Simulation summary

compound & symmetry & system & functional & result \\
\hline
Ca$_{3}$GaGe$_{3}$ & Imm2 & - & r²SCAN & Ga 4s electron count per atom (filled states) 1.2; occupied Ga 4s band center relative to the Fermi level -7.30 eV; Ga 4p electron count per atom (filled states) 2.6; occupied Ga 4p band center relative to the Fermi level -3.49 eV; Ge 4s electron count per atom (filled states) 1.5; occupied Ge 4s band center relative to the Fermi level -8.87 eV \\
Gd$_{2}$B$_{4}$O$_{9}$ & P-1 & - & HSE & calculated bandgap 7.21 eV \\
KZrSbO$_{5}$ & C2/c & - & GGA-PBEsol & static ε$_{r}$ 18.6 \\
C$_{7}$H$_{15}$ClN$_{2}$O$_{4}$ & P1 & - & r²SCAN+rVV10 & bulk modulus B$_{0}$ 17 GPa \\
Mg4SnSiO8 & P3m1 & -1% uniaxial strain along [1-100] & HSE06+BSE & E$_{b}$^exc of the direct-exciton ground state 0.772 eV; n at 589 nm including e–h interaction 1.856 \\
ZnBe3Te4 & P3m1 & neutral Zn vacancy, Zn-rich & r²SCAN+rVV10 & defect formation energy 1.72 eV \\
ScFe$_{6}$Ga$_{6}$ & Immm & - & r²SCAN & electronic density of states at the Fermi level N(E$_{F}$) 0.40 per eV per atom \\
double perovskite Sr$_{2}$TmRuO$_{6}$ & - & - & r²SCAN & CBM effective mass 0.98 m_e \\
VCrP & P-62m & - & LDA & calculated bandgap 0.00 eV \\
LiPbI3 & P21/m & - & r²SCAN+rVV10 & distance to the convex hull 19 meV/atom; cohesive energy (E$_{coh}$) 2.78 eV/atom; density 5.12 g/cm³; SOC-corrected formation energy -0.907 eV/atom \\
Sr3InTi2O9 & P-3m1 & - & HSE & maximum absolute site-projected moment within O spheres 0.19 μB \\
La$_{2}$YLuPSbBi$_{2}$ & Pm & - & HSE & atomic volume 30.9 Å^3/atom \\
WMoSiGe$_{3}$ & Amm2 & - & PBEsol+DMFT & largest paramagnetic-state d-shell local moment at long times 0.056 μB; largest unscreened (instantaneous) d-shell local moment 1.697 μB; mass enhancement factor 1.036 \\
V2CrZn & P4/mmm & - & r²SCAN & elastic modulus c$_{11}$ 325 GPa; elastic modulus c$_{12}$ 98.5 GPa; elastic modulus c$_{13}$ 121 GPa; elastic modulus c$_{33}$ 211 GPa; elastic modulus c$_{44}$ 81.3 GPa; elastic modulus c$_{66}$ 100 GPa \\
Ac$_{3}$PtO$_{6}$ & P2/m & - & r²SCAN shifted to the HSE06 gap & refractive index at 589 nm for light polarized along b 1.96; index of refraction at 39° to the a-axis for a wavelength of 589 nm 1.97; RI at 589 nm (25° from the c axis) 2.22 \\
Zn$_{3}$GeO$_{5}$ & P2$_{1}$/c & - & r²SCAN & calculated direct band gap 2.14 eV \\